| crystal | symmetry | case | functional | E_vac − E_VBM [eV] | experiment |
|---|---|---|---|---|---|
| KScSeTe | R3m | (11-20) surface, 8.2 Å film | hybrid DFT (HSE06) | 4.95 | - |
| Ba3Y2Cu2PtO10 | C2/m | (001) surface, ending in half a plane of O over Cu, from the bulk band edges | DFT (r2SCAN) | 5.22 | - |
| tetragonal Bi4Ba8OF2 | I4/mmm, no. 139 | (101) slab, BaO termination above Ba, from the bulk band edges | r2SCAN+rVV10 | 2.34 | - |
| cubic CdLu2S4 | Fd-3m, no. 227 | (111) slab, half a layer of Lu termination above Cd, from the bulk band edges | hybrid DFT (HSE06) | 5.24 | - |
| tetragonal Ti8SrBa7O24 | I4mm, no. 107 | (100) slab, half a layer of Ti8O16 termination above Ba7SrO8, from the bulk band edges | hybrid DFT (HSE06) | 6.16 | - |
| rock-salt PbTe | Fm-3m | (111) surface, ending in half a plane of Pb over Te, from the bulk band edges | hybrid DFT (HSE06) | 4.30 | PbTe (Fm-3m): surface ionisation energy 5 eV (photoemission threshold) |
| orthorhombic Ge2SiO6 | Ibam, no. 72 | (110) slab | DFT (r2SCAN) | 8.25 | - |
| hexagonal tungsten disilicide | - | (10-10) slab, 2 Si termination above Si, from the bulk band edges | hybrid DFT (HSE06) | 4.53 | - |